Simulation summary

Task: estimate the r2SCAN result for Ba8NiAu2 (space group C2/m).
Answer: net moment 0.10 μB/formula unit

Task: estimate the r2SCAN result for Sr2Co2O5 (space group Cc).
Answer: net moment 0.00 μB/formula unit

Q: What does r2SCAN give for Hf2Sb2H (space group P-4m2)?
A: The net moment is 0.00 μB/formula unit.

Task: estimate the r2SCAN+U result for LuNiO3 (lutetium nickelate) (space group P21/c).
Answer: net moment 1.0 μB/formula unit

Task: estimate the HSE06 result for Mg2Mn2SeTe3 (space group P-4m2) (remark: not the ground state).
Answer: net moment 10.0 μB/formula unit

Task: estimate the r2SCAN+rVV10 result for C12H16Cl2CuN4O8 (space group P-1).
Answer: net moment 1.00 μB/formula unit

Task: estimate the HSE06 result for In2SiS3 (space group P-1).
Answer: net moment 0.00 μB/formula unit

Task: estimate the r2SCAN result for CaLa4Te4 (space group I4/m).
Answer: net moment 0.00 μB/formula unit

Task: estimate the r2SCAN result for RbK2MnO3 (space group C2/m).
Answer: net moment 0.00 μB/formula unit

Q: What does r2SCAN give for NiRh3As2 (space group P-4m2)?
A: The net moment is 0.00 μB/formula unit.

Q: What does PBEsol+SOC give for UNi5Si3 (space group P4/mmm) (remark: doubtful)?
A: The net moment is 0.00 μB/formula unit.

Q: What does r2SCAN+rVV10 give for Li4InO2 (space group R-3m)?
A: The net moment is 0.00 μB/formula unit.

Task: estimate the r2SCAN+U result for Zn2VWO6 (space group P21/c).
Answer: net moment 0.00 μB/formula unit

Task: estimate the r2SCAN result for Ru2Si (space group Pnma).
Answer: net moment 0.00 μB/formula unit

Q: What does r2SCAN+rVV10 give for CsZn2(BO3)Cl2 (space group R32)?
A: The net moment is 0.00 μB/formula unit.

Q: What does HSE06 give for Hg4CdTeSe4 (space group I-4m2)?
A: The net moment is 0.00 μB/formula unit.

Task: estimate the LDA result for Sc2MnSe4 (space group Fd-3m) (remark: other calculations of this phase find no net moment).
Answer: net moment 5.00 μB/formula unit

Q: What does r2SCAN+rVV10 give for LaOI (lanthanum oxyiodide) (space group Imm2)?
A: The net moment is 0.00 μB/formula unit.

Q: What does r2SCAN give for In3VO6 (space group R-3) (remark: the magnetic order is undecided)?
A: The net moment is 0.00 μB/formula unit.

Task: estimate the r2SCAN result for Fe3IrCd (space group P2/m).
Answer: net moment 9.07 μB/formula unit

Q: What does r2SCAN+U give for Mn3OF5 (space group C2/m)?
A: The net moment is 0.00 μB/formula unit.

Task: estimate the r2SCAN result for Co6BGe2 (space group P-62m) (remark: another spin order may be lower).
Answer: net moment 7.36 μB/formula unit

Q: What does r2SCAN+rVV10 give for Bi2IBr (space group C2/m)?
A: The net moment is 0.00 μB/formula unit.

Q: What does r2SCAN+rVV10 give for CdCN2 (cadmium cyanamide) (space group I-42d)?
A: The net moment is 0.00 μB/formula unit.

Task: estimate the SCAN+rVV10 result for CuFeSb (space group P4/nmm).
Answer: net moment 2.53 μB/formula unit

Q: What does LDA give for K2AgNiBr6 (space group R-3)?
A: The net moment is 0.00 μB/formula unit.

Task: estimate the PBEsol result for MnAu9Cu2 (space group P4/mmm) (remark: another spin order may be lower).
Answer: net moment 4.39 μB/formula unit

Task: estimate the r2SCAN+U result for 4H-BaMnO3 (space group P63/mmc).
Answer: net moment 0.00 μB/formula unit

Task: estimate the r2SCAN+rVV10 result for Hf4CO (space group R-3m).
Answer: net moment 0.00 μB/formula unit

Task: estimate the r2SCAN result for CrB-type YbSi.
Answer: net moment 0.00 μB/formula unit

Q: What does HSE06 give for NdCuSi (space group P63/mmc) (remark: other calculations of this phase find no net moment)?
A: The net moment is 3.04 μB/formula unit.

Q: What does r2SCAN+rVV10 give for Cd2SeBr2 (space group R-3m)?
A: The net moment is 0.00 μB/formula unit.